DFT results

SnWSe4 in #10 / HSE06 / calculated VBM–CBM gap 0.00 eV
BiSe2 in #12 / r²SCAN+rVV10 / EFG Vzz (Bi) -26.4 ×10²¹ V/m² / EFG asymmetry parameter η at the Bi site 0.27 / size of the Bi NMR quadrupolar coupling CQ 270 MHz / highest-frequency Bi NQR line 44.7 MHz
K2MoO2S2 in C2/c / r²SCAN+rVV10 / rms vibrational amplitude of potassium along a single axis at T = 0 K 0.064 Å / rms vibrational amplitude of molybdenum along a single axis at T = 0 K 0.042 Å / rms vibrational amplitude of oxygen along a single axis at T = 0 K 0.070 Å / rms vibrational amplitude of sulfur along a single axis at T = 0 K 0.063 Å
TlBi2MnO6 in #1 / r²SCAN+U / spacing between the uppermost valence band and the next one of like spin 0.27 eV
Co3Al3Si4 in Im-3m, (211) surface, no spin / r²SCAN / surface energy per unit area 1.75 J/m2
SrPd9Ga3 in #12 / r²SCAN / plasma frequency 3.91 eV / root mean square (RMS) electron velocity on the Fermi surface 4.92 ×10⁵ m/s / electrical resistivity times electron MFP 16.8 ×10⁻¹⁶ Ω m² / minimum plasma energy ħω_p 3.71 eV / maximum plasma frequency 4.13 eV / resistivity–mean free path product along the best axis 15.4 ×10⁻¹⁶ Ω m²
Au (111) [Fm-3m] on a GdNbO4 (22-1) [C2/c] substrate, fit 3 / r²SCAN+rVV10 / shortest distance across the interface 2.17 Å / interface dipole (ID) 0.359 eV
YU2O6 in #44 / r²SCAN+U / first-neighbor distance r(U–O) 2.21 Å / first-neighbor distance r(Y–O) 2.32 Å